Simulation summary

[r2SCAN+rVV10] monoclinic Se3Si2 (space group Cm): cell volume V = 613.6 Å³, number of formula units Z = 4
[DFT-LDA] beta-PbO2 (space group P42/mnm): unit-cell volume (Z = 2) = 85.48 Å³, volume per atom = 14.25 Å³
[DFT (PBE)] trigonal Fe2Pt (space group P-3m1): volume of the conventional unit cell (Z = 1) = 40.79 Å³, volume per atom = 13.60 Å³
[DFT (PBEsol)] HfZrTi2O8 (space group C2/m): conventional cell volume = 243.7 Å³, number of formula units Z = 2